r2SCAN+rVV10 gives monoclinic MgZnTe$_{2}$ [Cm, No. 8] a S$_{vib}$(50 K) of 28.0 J/(mol K), a S$_{vib}$(100 K) of 66.0 J/(mol K), a S$_{vib}$(200 K) of 122.0 J/(mol K), a S$_{vib}$(298 K) of 158.8 J/(mol K), a S$_{vib}$(600 K) of 226.8 J/(mol K) and a S$_{vib}$(1000 K) of 277.2 J/(mol K).

r2SCAN+U predicts that CrTiF₆ [P1̄, no. 2] has a S$_{vib}$(50 K) of 8.8 J/(mol K), a S$_{vib}$(100 K) of 40.0 J/(mol K), a S$_{vib}$(200 K) of 110.4 J/(mol K), a S$_{vib}$(298 K) of 169.6 J/(mol K), a S$_{vib}$(600 K) of 293.6 J/(mol K) and a S$_{vib}$(1000 K) of 392.0 J/(mol K).

r2SCAN+U predicts that La2CoCrO6 [P21/c] has a S$_{vib}$(50 K) of 11 J/(mol K), a S$_{vib}$(100 K) of 46 J/(mol K), a S$_{vib}$(200 K) of 127 J/(mol K), a S$_{vib}$(298 K) of 198 J/(mol K), a S$_{vib}$(600 K) of 351 J/(mol K) and a S$_{vib}$(1000 K) of 473 J/(mol K).

r2SCAN+rVV10 gives monoclinic KNdSiS$_{4}$ [P2$_{1}$, No. 4] a S$_{vib}$(50 K) of 25.9 J/(mol K), a S$_{vib}$(100 K) of 74.2 J/(mol K), a S$_{vib}$(200 K) of 155.4 J/(mol K), a S$_{vib}$(298 K) of 213.5 J/(mol K), a S$_{vib}$(600 K) of 327.6 J/(mol K) and a S$_{vib}$(1000 K) of 414.4 J/(mol K).

r2SCAN+U predicts that ScGeMoO6 [P42nm] has a S$_{vib}$(50 K) of 4.5 J/(mol K), a S$_{vib}$(100 K) of 25.2 J/(mol K), a S$_{vib}$(200 K) of 84.6 J/(mol K), a S$_{vib}$(298 K) of 142.2 J/(mol K), a S$_{vib}$(600 K) of 273.6 J/(mol K) and a S$_{vib}$(1000 K) of 382.5 J/(mol K).

r2SCAN+U gives monoclinic Zn$_{2}$NiV$_{3}$O$_{8}$ [C2, No. 5] a S$_{vib}$(50 K) of 10 J/(mol K), a S$_{vib}$(100 K) of 50 J/(mol K), a S$_{vib}$(200 K) of 153 J/(mol K), a S$_{vib}$(298 K) of 246 J/(mol K), a S$_{vib}$(600 K) of 456 J/(mol K) and a S$_{vib}$(1000 K) of 626 J/(mol K).

r2SCAN gives K2Li14Zr3O14 [Immm] a S$_{vib}$(50 K) of 26 J/(mol K), a S$_{vib}$(100 K) of 109 J/(mol K), a S$_{vib}$(200 K) of 330 J/(mol K), a S$_{vib}$(298 K) of 541 J/(mol K), a S$_{vib}$(600 K) of 1026 J/(mol K) and a S$_{vib}$(1000 K) of 1426 J/(mol K).

r2SCAN predicts that Mn2TiS4 [C2/m] has a S$_{vib}$(50 K) of 14.7 J/(mol K), a S$_{vib}$(100 K) of 58.1 J/(mol K), a S$_{vib}$(200 K) of 141.4 J/(mol K), a S$_{vib}$(298 K) of 202.3 J/(mol K), a S$_{vib}$(600 K) of 318.5 J/(mol K) and a S$_{vib}$(1000 K) of 406.7 J/(mol K).